Computed values

Q: What does PBEsol give for AlB2As3 (#156)?
A: The unit cell volume is 99.13 Å³ and the number of formula units Z is 1.

Task: estimate the LDA result for In4AlP3SbAs (#6).
Answer: cell volume 520.3 Å³ and number of atoms in the cell 20

Q: What does r²SCAN give for Sr2LaAgF8 (#139)?
A: The conventional cell volume is 385.9 Å³ and the number of formula units Z is 2.

Q: What does r2SCAN+D3(BJ) give for I-Cu2WS4 (I-42m)?
A: The conventional cell volume (14 atoms) is 292.7 Å³.

Q: What does PBE give for sulvanite-type copper tantalum sulfide (#215)?
A: The unit cell volume is 171.8 Å³ and the number of formula units Z is 1.

Task: estimate the r2SCANh result for MnGeAs2 (I-42d).
Answer: unit cell volume (16 atoms) 377.6 Å³

Task: estimate the LDA result for InPtAl5 (#123).
Answer: volume of the unit cell (7 atoms) 124.1 Å³

Task: estimate the MACE-MPA-0 (machine-learned potential) result for FeNi6 (I4/mmm).
Answer: cell volume (14 atoms) 155.1 Å³